Computed values

formula	symmetry	method	magnetic moment [μB/formula unit]
Al6Sc4MgO16	C2/m	PBE0	0.00